| formula | symmetry | functional | result |
|---|---|---|---|
| Ba$_{7}$Cu$_{5}$ | No. 12 | r²SCAN with the coupling to phonons | linear specific heat coefficient γ$_{el}$ (r2SCAN, incl. any SOC correction) 32.28 mJ/(mol K²) |
| CuPtSr$_{2}$ | No. 160 | Eliashberg theory (on r²SCAN's linear response, with PBEsol's spin-orbit correction) | linear specific heat coefficient γ$_{el}$ (r2SCAN, incl. any SOC correction) 8.52 mJ/(mol K²); superconducting transition temperature from anisotropic Eliashberg theory in r2SCAN, including any correction for spin-orbit coupling 0.0 K; dimensionless e-ph coupling constant 0.22; T$_{c}$ (isotropic Migdal–Eliashberg) 0.0 K; λ$_{ep}$⟨(ħω)²⟩ in r²SCAN, including any correction for spin–orbit coupling 34 meV²; logarithmic moment ω$_{log}$ of the Eliashberg spectral function at the r2SCAN level, after any spin-orbit correction 9.4 meV |